| compound | space group | functional | result |
|---|---|---|---|
| InGaO3 | Pnma | r2SCAN | unit-cell volume 246.2 Å³; number of formula units Z 4; volume per atom 12.31 Å³ |
| Ca3Ir2Zn2Si4 | Immm, no. 71 | r2SCAN | unit-cell volume 412.5 Å³; number of formula units Z 2 |
| LaCu2Si2 | I4/mmm, no. 139 | r2SCAN | unit-cell volume 170.3 Å³; number of formula units Z 2 |
| Nb6TeSe | Pm-3, no. 200 | HSE12s+SOC | unit-cell volume 138.3 Å³; number of atoms in the cell 8; volume per atom 17.29 Å³ |
| Pb2AlNbO6 | Pmm2 | PBEsol | unit-cell volume (10 atoms) 121.7 Å³ |
| ZrTa3B4 | Pmm2 | r2SCAN | unit-cell volume (8 atoms) 94.08 Å³; volume per atom 11.76 Å³ |
| HfNbO4 | R-3m | SevenNet-l3i5 (machine-learned potential) | unit-cell volume (hexagonal axes) 194.7 Å³; number of formula units Z 3 |
| SrZnO2 | R-3m | SevenNet-l3i5 (machine-learned potential) | unit-cell volume (hexagonal axes, 12 atoms) 233.9 Å³ |
| LiAlS2 | Pmmm | PET-OMAD-S (machine-learned potential) | unit-cell volume (4 atoms) 83.15 Å³ |
| PdPtNi2GeTi | P4mm | MACE-MPA-0 (machine-learned potential) | unit-cell volume (6 atoms) 85.00 Å³ |
| Pb3SnSe4 | I4/mmm, no. 139 | TM | unit-cell volume (16 atoms) 452.5 Å³ |
| PbAl2O4 | Ama2, no. 40 | r2SCAN | unit-cell volume (28 atoms) 395.1 Å³ |
| GeSiO4 | P21212 | rigid-ion Morse (force field) | unit-cell volume 106.3 Å³; number of formula units Z 2 |
| BaCo2O3 | P2/m | r2SCAN | unit-cell volume 88.22 Å³; number of atoms in the cell 6 |
| fergusonite YNbO4 | C2/c | r2SCANh | unit-cell volume 293.3 Å³; number of atoms in the cell 24 |
| MgCd2SeTe2 | P3m1 | PET-OMAD-S (machine-learned potential) | unit-cell volume (Z = 1) 189.6 Å³ |